Q: What does r2SCAN+D4 give for alpha-Tl?
A: The unit-cell volume is 59.16 Å³, the number of atoms in the cell is 2 and the volume per atom is 29.58 Å³.

Q: What does r2SCAN+U give for CrMnCsF6 (P312, trigonal)?
A: The unit-cell volume (9 atoms) is 166.7 Å³ and the volume per atom is 18.52 Å³.